Compound & Symmetry & System & Method & Remark & Result & measured \\
\hline
ordered Mg₀.₂₅Zn₀.₇₅S₀.₈₇₅Se₀.₁₂₅ & P3m1, No. 156 & Te(S) defect (site 4 of 7), substitution level 1/21 & hybrid DFT (HSE06) & - & ΔE_sub 1.01 eV & - \\
2H-SiC (101̄0) surface & - & against: water & r²SCAN+rVV10 & - & semilocal ionisation potential IP = E_vac − EV 5.85 eV; surface semi-local DFT electron affinity (EA) 3.25 eV & SiC (4H, P63mc): surface electron affinity 3.55 eV; SiC (phase not stated): surface ionisation energy 6.5 eV (approximate value) \\
Ba₆NiPdAu₂ & R3, No. 146 & - & DFT (r2SCAN) & - & elastic constant C15 0.4 GPa & - \\
yavapaiite-type BaGe(PO₄)₂ & - & K(Ba) defect, under the most favorable growth conditions for the defect & r²SCAN with HSE06 band edges & further charges may be stable & defect formation energy of the 0 charge state for EF at the valence band edge 1.27 eV; defect formation energy of the -1 charge state for EF at the valence band edge 2.58 eV & - \\
CaZn₃F₈ & Cm, No. 8 & - & DFT (r2SCAN) & - & elastic constant C44 22.8 GPa; elastic constant C55 23.6 GPa; elastic constant C66 22.8 GPa; elastic constant C15 4.1 GPa; elastic constant C25 10.3 GPa; elastic constant C35 3.3 GPa & - \\
Cu₃NbSe₂S₂ & Cmm2, No. 35 & at a temperature of 600 K & DFT (r2SCAN) & - & phonon thermal conductivity in the a direction inside one 100 nm grain 1.7 W/mK; phonon thermal conductivity in the b direction inside one 100 nm grain 1.6 W/mK; κL along c in a single 100 nm grain 1.6 W/mK & - \\
Gd₃InO₆ & Ia3̄, No. 206 & - & r²SCAN+rVV10 & - & mass density 7.57 g/cm^3; energy relative to the most stable decomposition products 44 meV per atom; atomization energy per atom 6.53 eV atom⁻¹ & - \\
Ba₃Sc₂S₆ & I4/mmm, No. 139 & - & r²SCAN+rVV10 & - & me* in the ab plane 0.66 m0 & - \\
Ti₂P & Pnma, No. 62 & - & DFT (r2SCAN) & - & near-Fermi-level density of states (DOS, window half-width ≈ 0.4 eV) 0.748 states/eV per atom & - \\
YZrN2 & P4/mmm & (110) surface, 9.4 Å film & DFT-PBEsol & - & surface energy σ 1.25 J m-2 & - \\
AgZnGaTe₃ & Cm, No. 8 & N(Te) defect, position 2a, x/a = 0.83, y/b = 0, z/c = 0.08 & hybrid DFT (HSE06) & - & (0/-) level relative to the valence band maximum 0.03 eV; (0/-) level's depth below the conduction band minimum 0.94 eV & - \\
Sc₂MgSiC & P4/mmm, No. 123 & - & DFT (r2SCAN) & - & formation energy from the elements -0.57 eV atom⁻¹ & - \\
Cu2InGaS4 & I-4 & (110) surface, ending in S over CuGa, from the bulk band edges & hybrid DFT (HSE06) & - & surface electron affinity 4.31 eV & - \\
KNa7Pb2O7 & P21/c & - & DFT (r2SCAN) & - & electron m* (∥ b) 0.70 m0; electron effective mass me* along the c direction 0.72 m0; me* along a 25 m0 & - \\
LaAl₂C₂ & P3̄m1, No. 164 & - & DFT (r2SCAN) & - & near-Fermi-level density of states (DOS, window half-width ≈ 0.2 eV) 0.239 states/eV per atom; Drude ħω_p (rms average over x, y and z) 4.499 eV; ħω_p,ab 5.435 eV; Drude plasma energy ħω_p along the c axis 1.279 eV; direction-averaged ρλ 17.20 10⁻¹⁶ Ω m²; in-plane ρλ product 11.90 10⁻¹⁶ Ω m² & - \\
GdTi₀.₂₅Ga₀.₇₅O₃ & Pnma, No. 62 & configurationally random alloy & r²SCAN+U & - & formation energy from the elements -3.15 eV atom⁻¹ & - \\
Zr₆ZnTl & Pm3̄, No. 200 & - & DFT (r2SCAN) & - & formation energy from the elements -0.15 eV atom⁻¹ & - \\
huntite-type YGa₃(BO₃)₄ & - & p-type carriers & r²SCAN with spin–orbit coupling & The holes are so heavy that they may hop rather than move in bands, which the calculation assumes & Seebeck coefficient at 600 K and a carrier concentration of 1e+18 cm⁻³ 790 uV/K; Seebeck coefficient at 600 K and a carrier concentration of 1e+19 cm⁻³ 591 uV/K; Seebeck coefficient at 600 K and a carrier concentration of 1e+20 cm⁻³ 392 uV/K; Seebeck coefficient at 600 K and a carrier concentration of 1e+21 cm⁻³ 189 uV/K & - \\
Cs2LuP2S7 & C2 & - & r²SCAN+rVV10 & - & nearest-neighbour bond length d(P–S) 1.99 angstrom; nearest-neighbour bond length d(Lu–S) 2.71 angstrom; nearest-neighbour bond length d(Cs–S) 3.36 angstrom & - \\
SrCa₂SbO₆ & P1, No. 1 & - & r²SCAN shifted to the HSE06 gap & - & calculated absorption onset energy minus bandgap 0.01 eV; direct optical absorption onset E_onset at 10 μm⁻¹ 2.02 eV; photovoltaic efficiency limit of a 0.5 μm film from direct optical transitions 22.7 % & - \\
ZrTaAs & Pnma, No. 62 & - & DFT (r2SCAN) & metallic, and in good metals electrons carry most of the heat & ratio of bulk modulus to shear modulus 1.84; longitudinal elastic wave velocity (vl) 5.32 km s⁻¹; shear sound velocity 2.99 km s⁻¹; Debye sound velocity vD 3.32 km s⁻¹; ΘD 376 K; minimum lattice thermal conductivity 0.91 W/mK & - \\
Pd4Cu3Al2 & P-3m1 & - & DFT (r2SCAN) & - & interband ε2 at 0.5 eV 57; interband ε2 at 0.75 eV 50; interband ε2 at 1 eV 47; interband ε2 at 1.25 eV 30; interband ε2 at 1.5 eV 16; interband ε2 at 2 eV 10 & - \\
AgHg2GaS4 & I-42m & - & DFT (r2SCAN) & - & hull distance 18 meV per atom; atomization energy per atom 2.73 eV atom⁻¹; mass density 6.19 g/cm^3; formation energy E_f calculated with spin–orbit coupling (SOC) -0.425 eV atom⁻¹ & - \\
ZnCr₂TiO₆ & R3, No. 146 & - & r²SCAN+U & - & ratio of bulk modulus to shear modulus 2.27; longitudinal elastic wave velocity (vl) 8.07 km s⁻¹; shear sound velocity 4.25 km s⁻¹; Debye sound velocity vD 4.75 km s⁻¹; ΘD 656 K; minimum lattice thermal conductivity 2.0 W/mK & - \\